First-principles data

crystal & symmetry & system & method & result \\
\hline
Fe₁₁Si & Cmmm, No. 65 & in the ferromagnetic phase & OFR2 & magnetic moment 1.98 μB per atom \\
ScBiO₃ & C2/m, No. 12 & - & r²SCAN+D3(BJ) & E_f -2.58 eV atom⁻¹ \\